First-principles data

Q: What does r2SCAN give for Sr2IrPdIn4 in Amm2?
A: The field gradient Vzz (Pd) is 7.47 ×10²¹ V/m², the field gradient's asymmetry (Pd) is 0.16, the quadrupole coupling size (Pd) is 119 MHz and the highest NQR line (Pd) is 35.6 MHz.

Task: estimate the band alignment in G0W0 (on r²SCAN's bands) result for Al8As7Sb(110) surface in F-43m, no. 216.
Answer: surface ionisation energy by G0W0 at the most stable face 6.14 eV and surface electron affinity by G0W0 4.15 eV

Task: estimate the r²SCAN shifted to the HSE06 gap result for Al4BaO8Sr in P-31m, no. 162.
Answer: refractive index at 589 nm (across c) 1.70 and refractive index at 589 nm (along c) 1.69

Q: What does MACE-MPA-0 (machine-learned potential) give for HgO5Zn4 in I4/m, no. 87?
A: The volume is 11 Å³/atom.

Q: What does r2SCAN give for IrNb6Ru5 in Cm, no. 8?
A: The resistivity times mean free path along worst axis is 27.2 ×10⁻¹⁶ Ω m².

Task: estimate the r²SCAN+SOC result for BaYCuSeS2 in Cmcm.
Answer: undoped conductivity over relaxation time (900 K) 0.0017 ×10¹⁸ per Ω m s

Q: What does r²SCANh give for Cu3InPbS4 in Ama2, no. 40 (lattice parameters set to BaCu3InS4 values)?
A: The calculated band gap is 1.6 eV.

Q: What does r²SCAN+rVV10 give for K3Al2P3 in P21/m?
A: The mean Bader charge (K) is 0.77 e, the mean Bader charge (Al) is 2.14 e and the mean Bader charge (P) is -2.20 e.

Task: estimate the r²SCAN+U result for Er5Mo2O12 in C2, no. 5.
Answer: hole mass (at 4° from a) 12 m_e and hole mass (along b) 44 m_e

Q: What does r²SCAN with HSE06 band edges give for Ni5Ga3 on Si(001) (remark: this method failed its lab check)?
A: The electron barrier is 0.48 eV and the hole barrier is 0.64 eV.

Task: estimate the r2SCAN result for Au3P11 in Cm, no. 8.
Answer: strongest infrared line 438 cm-1, strongest infrared line's intensity 72.8 km/mol, total infrared intensity 359 km/mol and highest polar longitudinal frequency 478 cm-1

Task: estimate the r²SCAN+rVV10 result for Ba2BiCa2OP in I4mm, no. 107 (temp. 300 K).
Answer: cubic forces at classical thermal displacements percent of harmonic 16, four phonon percent of heat carrying phonons scattering 12 and tunnelling percent of conductivity 5

Task: estimate the PET-OMat-S+D3(BJ) (machine-learned potential) result for GeSbSe3 in R-3, no. 148 (remark: without LO-TO splitting).
Answer: highest zone-center phonon frequency 306 cm-1

Task: estimate the r²SCAN+rVV10 with HSE06 band edges result for a Ge interstitial in Br7Cs2Ge2Rb in C2/m, no. 12 (remark: further charges may be stable).
Answer: unpaired electrons (charge +2) 0.00, unpaired electrons (charge +1) 1 and unpaired electrons (charge 0) 0.00

Q: What does r²SCAN+U give for rutile FeF2 in P42/mnm?
A: The density is 4.24 g/cm³ and the energy above competing phases is -193 meV/atom.
Measurements on it find a density of 4.28 g/cm³ (rutile).

Task: estimate the r²SCAN+U result for F12Fe2Li3Na3 in Ia-3d, no. 230.
Answer: Neel temperature 1.5 K, mean field temperature 3.2 K, Curie Weiss temperature -2.8 K, magnon bandwidth 0.40 meV and fastest magnon speed 0.17 km/s

Q: What does r²SCAN+U give for Cu2Fe5(PO4)6 in P-1?
A: The energy above hull is 0.0 meV/atom and the density is 3.96 g/cm³.

Task: estimate the r2SCAN result for CNb3Sn in Cmcm, no. 63 ((100) in-plane biaxial strain of +1%).
Answer: longest distance from Nb to its first shell of neighbours 2.207 Å and strain normal to the (100) plane -1.219 %

Q: What does r2SCAN give for AlCo5Ti4 in P4/mmm, no. 123?
A: The interband ε2 (3 eV) is 26 and the interband ε2 (5 eV) is 10.

Task: estimate the r2SCAN result for AgBaInSn2 in I-4m2, no. 119.
Answer: colour CIELAB (L*) 80, colour CIELAB (a*) 1, colour CIELAB (b*) 1 and colour CIELAB (C*) 2

Task: estimate the r2SCAN result for the (100) surface of CsSbClF3 in I-42m (ending in half a plane of F over half a plane of F and Sb2Cl, from the bulk band edges).
Answer: surface electron affinity 2.2 eV

Task: estimate the r2SCAN result for Gd6MoO12 in R-3, no. 148 (temp. 600 K).
Answer: median free path (heat carriers) 19 nm, median speed (heat carriers) 2.7 km/s and median lifetime (heat carriers) 5.0 ps

Q: What does r2SCAN give for CoMnNbPt in Pmmm, no. 47?
A: The net magnetic moment is 0.7 μB/atom.

Q: What does HISS give for GaInN4Sc2 in R3m, no. 160 (lattice parameters set to InGaAl2N4 values)?
A: The calculated band gap is 3.5 eV.